At the HSE06 level, monoclinic Rb3UI2Cl6 [C2/m, No. 12] shows a calculated smallest valence-to-conduction band separation at the same k-point of 1.69 eV.
According to HSE06, ZnP4O11 [P21/c] has a calculated smallest valence-to-conduction band separation at the same k-point of 7.10 eV and a calculated Eg (with SOC) of 7.03 eV.
At the HSE06 level, orthorhombic cesium palladium arsenide (Cs2PdAs2) [Cmcm, No. 63] shows a calculated smallest valence-to-conduction band separation at the same k-point of 1.78 eV and a calculated Eg (with SOC) of 1.40 eV.
According to HSE06, tetragonal AgAlGeTe4 [I-4, No. 82] has a calculated smallest valence-to-conduction band separation at the same k-point of 1.76 eV and a calculated Eg (with SOC) of 0.85 eV.